We ran r2SCAN meta-GGA on BaAg5In7 (Imm2) and found that its E above hull is 26 meV atom⁻¹, its cohesive energy of the solid is 2.76 eV atom⁻¹, its total density of states (TDOS) at E_F is 0.30 per eV per atom, its bare Sommerfeld coefficient is 9.4 mJ/(mol K²) and its ρ_calc is 8.31 g cm⁻³.